We ran r²SCAN on a (100)-oriented surface of Ti3ZnO (space group No. 221) (remark: on the Ti2O side of (100), next to Ti) and found that its r²SCAN barrier height ΔE‡ for dissociating adsorbed H2 is 0.28 eV, its energy of the H2 dissociation transition state with the r2SCAN functional is -0.13 eV and its adsorption energy ΔE_ads of H2 dissociated into neighboring fragments, calculated with r2SCAN is -1.47 eV.